First-principles data

* amorphous Sn$_{0.45}$Ga$_{0.37}$In$_{0.18}$O$_{1.725}$: r²SCAN with HSE06's shift (remark: a learned potential made the glass) refractive index at 633 nm 2.031
* Zn$_2$Cd$_4$S$_3$Te$_3$ (space group P3m1): GGA-PBEsol elastic constant C44 14.39 GPa, Poisson's ratio (Hill average) 0.348, longitudinal speed of sound in a polycrystal 3.782 km/s, transverse speed of sound in a polycrystal 1.826 km/s, elastic Debye temperature 203.1 K